Calculated properties

| formula | theory | remark | computed optical band gap E_g from the Tauc plot [eV] | refractive index at a wavelength of 633 nm |
|---|---|---|---|---|
| amorphous Y–Si–O–N (27.3 at.% Y, 11.1 at.% Si, 58.5 at.% O and 3.1 at.% N) | r2SCAN with HSE06's shift | a learned potential made the glass | 5.047 | 1.892 |
| amorphous Hf–Sr–O–N (33.1 at.% Hf, 6.8 at.% Sr, 34.3 at.% O and 25.8 at.% N) | r2SCAN with HSE06's shift | a learned potential made the glass | 3.404 | 2.312 |